Calculations on K₂TlCo₈Te₈ (No. 123) with r2SCAN meta-GGA yield a unit cell volume (19 atoms) of 495.5 Å³.

Calculations on TlV4O8 (Cm) with r2SCAN+U yield a unit cell volume (Z = 2) of 296.4 Å³ and a volume per atom of 11.40 Å³.

Calculations on Ti47ReGe48 (Pm) with r2SCAN meta-GGA yield a unit cell volume (Z = 1) of 1527 Å³ and a volume per atom of 15.91 Å³.

With r2SCAN meta-GGA, we obtain for Sc₃ZrO (No. 160) a unit cell volume (hexagonal axes, 15 atoms) of 284.1 Å³.

With r2SCAN meta-GGA, we obtain for ZnInPO (No. 26) a unit cell volume of 142.0 Å³ and a number of atoms in the cell of 8.

With BEEF-vdW, we obtain for SrMg₂InGe (No. 107) a unit cell volume (10 atoms) of 264.2 Å³.

With r2SCAN meta-GGA, we obtain for La₁₈Ni₁₂O₄₁ (No. 8) a unit cell volume (142 atoms) of 1816 Å³.

With r2SCAN meta-GGA, we obtain for ReAg (Pm-3m) a unit cell volume of 31.00 Å³ and a number of atoms in the cell of 2.

With SevenNet-0 (machine-learned potential), we obtain for BaSr₂GaO (No. 123) a unit cell volume of 146.1 Å³ and a number of atoms in the cell of 5.

Calculations on MgCdAsCl (No. 156) with DFT (PBEsol) yield a unit cell volume of 110.5 Å³ and a number of formula units Z of 1.

With HSE06+D3, we obtain for Si₃H₁₂GaN (No. 160) a unit cell volume (hexagonal axes) of 632.2 Å³ and a number of formula units Z of 3.

With DFT (PBEsol), we obtain for Co₁₂CuPd₃ (No. 187) a unit cell volume (16 atoms) of 181.4 Å³ and a volume per atom of 11.34 Å³.

With r2SCAN meta-GGA, we obtain for Tl₃TaO₄ (No. 173) a unit cell volume of 405.0 Å³, a number of atoms in the cell of 16 and a volume per atom of 25.31 Å³.

With HSE06 hybrid DFT, we obtain for HfTi₂GeO₈ (No. 44) a unit cell volume of 254.1 Å³ and a number of formula units Z of 2.

With r2SCAN meta-GGA, we obtain for TlCu₂Br₃ (No. 63) a unit cell volume (24 atoms) of 653.8 Å³ and a volume per atom of 27.24 Å³.

Calculations on NbPt9Sn2 (P4/mmm) with r2SCAN meta-GGA yield a unit cell volume (12 atoms) of 193.6 Å³.

Calculations on GaAlN2 (R-3m) with PBE+D3(BJ) yield a unit cell volume (hexagonal axes) of 106.9 Å³ and a number of formula units Z of 3.

Calculations on BiSbTeS₂ (No. 160) with r2SCAN+rVV10 yield a unit cell volume (hexagonal axes) of 417.8 Å³ and a number of formula units Z of 3.

With PET-OMat-S (machine-learned potential), we obtain for Rb₂TiCl₄Br₂ (No. 139) a unit cell volume of 571.7 Å³ and a number of formula units Z of 2.

Calculations on CoSc₉Ga₂Ta₃Nb₉O₄₈ (No. 1) with r2SCAN meta-GGA yield a unit cell volume of 820.8 Å³ and a number of formula units Z of 1.

With MACE-MPA-0 (machine-learned potential), we obtain for AgCuAl₄ (No. 123) a unit cell volume (6 atoms) of 110.5 Å³ and a volume per atom of 18.41 Å³.

With r2SCAN meta-GGA, we obtain for Y₃Zn₄Sn₂ (No. 12) a unit cell volume of 395.8 Å³ and a number of atoms in the cell of 18.

With HSE06 hybrid DFT, we obtain for CdGeN2 (Pna21) a unit cell volume of 209.0 Å³, a number of formula units Z of 4 and a volume per atom of 13.06 Å³.

With r2SCAN meta-GGA, we obtain for NaSrTa2O6 (Cmmm) a unit cell volume (20 atoms) of 252.2 Å³.